DFT-PBEsol run on triclinic WSrN₃ in P1 finished: enthalpy of formation = -0.8 eV atom⁻¹
DFT-PBEsol run on HfTiGe in R3m finished: mean density of states in a window of roughly ±0.2 eV centred on EF = 0.501 states/eV per atom, Fermi-surface average of vF = 2.332 10⁵ m/s
DFT-r2SCAN run on triclinic Ag₄Pt₁₇Ge₃ in P1̄ finished: magnetization M = 0.0 μB per atom
PET-OMAD-S (machine-learned potential) run on rhombohedral Ag₂AuIrLu₄ in R3̄m finished: elastic modulus C44 = 31.98 GPa
DFT-r2SCAN run on triclinic Sn₂BF₆I in P1 finished: ε∞ (r2SCAN) = 3.55
DFT-r2SCAN run on tetragonal AcPrO₂Te in P4/nmm finished: mean atomic volume = 23 A^3/atom
SevenNet-0 (machine-learned potential) run on trigonal Al₃CuAg in P3m1 finished: min. optical phonon freq. at Γ (imag. as negative) = 71.93 cm⁻¹
DFT-PBE run on tetragonal TaTiC₂ in I4₁/amd finished: mean density of states in a window of roughly ±0.2 eV centred on EF = 0.284 states/eV per atom
DFT-r2SCAN run on PbF4 in I4/mmm finished: magnetization M = 0.0 μB per atom
VASP (PBEsol with hybrid band edges) run on magnesium-doped CuScO₂ with a dopant concentration of 10^20.7 cm⁻³, grown at 1100 °C and a hydrogen partial pressure of 10^0 bar with anion and copper shares of 0.5 and 1 respectively (remark: hydrogen from H2 or its compound with the anion, whichever gives it the lower chemical potential; in holes, at the solubility limit) finished: doping limit in cm⁻³ (log10) = 19.32
DFT-r2SCAN run on K3Au3As2 in R-3m finished: mean atomic volume = 28 A^3/atom
r²SCAN+U run on orthorhombic SrCoAsO₅H in P2₁2₁2₁ finished: enthalpy of formation = -2.0 eV atom⁻¹
DFT-HSE06 run on orthorhombic AlNaK₂N₂ in Ibam finished: computed energy band gap = 2.2 eV
r²SCAN+rVV10 run on ScInS2Cl2 in Pmm2 finished: mean atomic volume = 23 A^3/atom
DFT (LDA) run on NbN in P63mc (remark: doubtful: it includes the strain energy of another functional's geometry) finished: relative energy E_rel (reference: P63/mmc structure) = 476.2 meV per atom
DFT-r2SCAN run on tetragonal ZrGeSb in P4/nmm finished: crystal density = 7.46 g/cm^3, E_coh per atom = 4.69 eV atom⁻¹, total density of states (TDOS) at EF = 0.32 per eV per atom
r²SCAN+rVV10 run on antifluorite Li₂S finished: computed minimum direct band gap = 4.94 eV
DFT-PBE run on trigonal AlGaBP₃ in P3m1 finished: computed direct gap Eg,dir = 1.109 eV
r²SCAN, from the Fermi surface run on rhombohedral Pb₃Pt₃Cs in R3̄m finished: mean plasma energy ħω_p = 3.70 eV
LDA (VWN) run on hexagonal TaTiN₂ in P6̄m2 finished: mean density of states in a window of roughly ±0.2 eV centred on EF = 0.439 states/eV per atom, Fermi-surface average of vF = 3.906 10⁵ m/s
DFT-HSE06 run on cubic AuRa₂Sb in Fm3̄m finished: bulk modulus K at the HSE06 level = 30 GPa, elastic shear modulus μ at the HSE06 level = 18 GPa, Young's modulus calculated with HSE06 = 45 GPa
isotropic Eliashberg theory in PBEsol run on KRh2P2 in I4/mmm finished: superconducting critical temperature Tc from the isotropic Eliashberg equations = 0.0 K
DFT-HSE06 run on monoclinic RbB₂F₇ in C2/c finished: computed minimum direct band gap = 10.53 eV
PET-OMAD-S (machine-learned potential) run on cubic Ru₄NbTa₃Sb₄ in P4̄3m finished: mean atomic volume = 19 A^3/atom